Calculated properties

r²SCAN+rVV10 gives In₄Sn₃O₁₂ (001) grown on SrCaGe (001) a work of interfacial separation of 2.20 J m⁻² and a minimum distance across the interface d_min of 2.19 angstrom.
r²SCAN with HSE06 band edges gives chlorine at the oxygen position in orthorhombic ZrO₂ (zirconia) [Pca2₁] (site 4a at 0.13 0.43 0.36) (remark: further charges may be stable) an unpaired electron count at charge +1 of 0.00, an unpaired electron count at charge 0 of 1 and an unpaired electron count at charge -1 of 0.00.
DFT-r2SCAN predicts that tetragonal HfVGe [I4/mmm] has a square root of the per-axis mean-square displacement (MSD) of Hf at 0 K of 0.029 angstrom, a square root of the per-axis mean-square displacement (MSD) of V at 0 K of 0.041 angstrom and a square root of the per-axis mean-square displacement (MSD) of Ge at 0 K of 0.035 angstrom.
DFT-HSE06 predicts that lithium at the strontium position in hexagonal SrAgP [P6₃/mmc] has a charge-state transition level (0/−1) referenced to the VBM of 0.00 eV and a charge-state transition level (0/−1) under the CBM of 0.89 eV.
r²SCAN+U+rVV10 predicts that RbInCrBr6 [P312] has a computed smallest valence-to-conduction band separation at the same k-point of 0.25 eV.
DFT-HSE06 gives orthorhombic Be₄AlO₄N [Imm2] a computed smallest valence-to-conduction band separation at the same k-point of 5.26 eV.
DFT-r2SCAN gives monoclinic Ta₃Nb₃O₁₀F₈ [Cm] a signed spin polarisation of the current (majority +, minority −) of 0.00 %, a lowest plasma frequency ω_p along any direction of 2.33 eV, a max. eigenvalue of the ω_p tensor of 3.04 eV, a ρλ figure of merit of 28.0 10⁻¹⁶ Ω m², a best-axis ρλ product of 22.4 10⁻¹⁶ Ω m² and a highest ρλ among the transport axes of 33.6 10⁻¹⁶ Ω m².
PBEsol+DMFT gives tetragonal RhCo₂Ni [I4/mmm] a highest long-lived on-site d-electron moment in the paramagnetic (PM) phase of 0.972 Bohr magnetons, a largest instantaneous d-shell magnetic moment of 1.707 Bohr magnetons and a mass enhancement m*/m of 2.317.
r²SCAN+rVV10 predicts that trigonal RbNaNbCl₆ [P-31c] has an electric field gradient V_zz at Rb of -1.72 ×10²¹ V/m², an EFG asymmetry parameter η at the Rb site of 0.43, an absolute value of eQV_zz/h at the rubidium nucleus of 5.54 MHz, a highest NQR transition frequency for Rb of 2.86 MHz, an electric field gradient V_zz at Na of 0.28 ×10²¹ V/m² and an EFG asymmetry parameter η at the Na site of 0.26.
DFT-r2SCAN gives monoclinic KH₂PO₃S [Cm] an E above hull of 0.0 meV/atom, an energy of cohesion of 4.18 eV per atom and a density of 2.20 g/cc.
DFT-r2SCAN predicts that Ti2Ir2Sn [P4/mbm] has a Ti 3d projected DOS at the Fermi level (states/eV per Ti atom) of 0.24, an Ir 5d projected DOS at the Fermi level (states/eV per Ir atom) of 0.083, a Sn 5s projected DOS at the Fermi level (states/eV per Sn atom) of 0.030 and a Sn 5p projected DOS at the Fermi level (states/eV per Sn atom) of 0.10.
DFT-PBEsol predicts that rhombohedral Ti₂NAs [R3m] has a minimum optical phonon frequency ω_min at the Γ point (imaginary modes negative) of 201.4 cm⁻¹, a phonon resistivity ρ_ph perpendicular to c at room temperature of 20.66 uOhm cm, a 300 K lattice-scattering resistivity along c of 21.45 uOhm cm, an electron-phonon interaction constant lambda of 0.151 and an electronic MFP λ_e (T = 300 K) of 16.70 nm.